| Crystal | Symmetry | Theory | N(EF) with SOC [per eV per atom] |
|---|---|---|---|
| Ag4 Mg1 Sn3 Sr2 | #115 | r2SCAN | 0.44 |